Computed values

SrNi2F6 (#121) | DFT-r2SCAN | total spin moment per formula unit: 0.00 μB